compound  space group  system  method  remark  result
sodium zinc cobalt fluoride Na2ZnCoF7  #74  -  r2SCAN+U  -  mean electron mass 38.00 electron masses
ordered Mg0.4Cd0.6Se  #119  -  r2SCAN and r2SCAN+rVV10  signs depend on the cell's orientation  Pockels coefficient (r51) 2.67 pm/V; Pockels coefficient (r13) 2.48 pm/V
Mg2Ag8Au  C2/m  -  r2SCAN meta-GGA  -  states at the Fermi level per eV per atom of its element (Ag 4d) 0.035; states at the Fermi level per eV per atom of its element (Au 5d) 0.062
manganese iron chloride MnFe2Cl8  #12  -  r2SCAN+U+rVV10  -  mean electron mass 16.00 electron masses
Cs2PtF2Br2  #25  -  SevenNet-0 (machine-learned potential)  -  lowest optical phonon at the zone centre (negative if imaginary) 32.41 cm⁻¹
SrGeO3  #2  -  r2SCAN meta-GGA  -  distance to the next valence band 0.00 eV
strontium antimonide Sr2Sb3  #14  -  r2SCAN+rVV10  -  bulk over shear modulus 1.64; longitudinal sound speed 3.47 km/s; transverse sound speed 2.01 km/s; mean sound speed 2.23 km/s; Debye temperature 207 K; minimum lattice thermal conductivity 0.40 W/(m K)
Ba5MgZn4  P4/mmm  -  r2SCAN meta-GGA  -  mean Bader basin volume (Ba) 32.3 Å³; mean Bader basin volume (Mg) 43.5 Å³; mean Bader basin volume (Zn) 37.2 Å³
Fr2ZnF5  P4/mmm  +2% uniaxial strain along [110]  r2SCAN+SOC  -  volume 23 Å³ per atom
cadmium zinc sulfide CdZn5S6  #146  +4.5% [11-20] uniaxial strain  r2SCAN meta-GGA  -  hole mass (harmonic mean over directions) 0.485 m_e; energy relative to the unstrained cell 10.73 meV/atom; uniaxial stress, positive in tension 3.862 GPa
Nb3Mo3Al2 intermetallic  #155  -  r2SCAN meta-GGA  -  quadrupole coupling size (Mo) 7.81 MHz; highest NQR line (Mo) 2.34 MHz; field gradient Vzz (Al) 0.07 ×10²¹ V/m²; field gradient's asymmetry (Al) 0.00; quadrupole coupling size (Al) 0.237 MHz; highest NQR line (Al) 0.071 MHz
AgIn(SO4)2  #12  V_In center  r2SCAN with HSE06 band edges  further charges may be stable  unpaired electrons (charge -2) 1; unpaired electrons (charge -3) 0.00
WVS3Se  #156  (0001)-plane biaxial strain: +1.5%, cell clamped out of plane  r2SCAN+D3(BJ)  -  mean distance to the nearest neighbour 2.414 Å; shortest distance from V to its first shell of neighbours 2.376 Å; longest distance from V to its first shell of neighbours 2.379 Å
lithium barium copper nitride Li7Ba2CuN4  #44  -  r2SCAN meta-GGA  -  calculated band gap 0.6 eV
CaH2P2O7  #15  -  r2SCAN meta-GGA  -  energy of formation -2.3 eV per atom
C4H16Mn2N2O14P2  #14  -  r2SCAN+U+rVV10  -  shear modulus 16.8 GPa; Young's modulus 43.6 GPa; Poisson ratio 0.30; density 2.29 g/cm³; hydrostatic bulk modulus 34.4 GPa; universal anisotropy index 0.65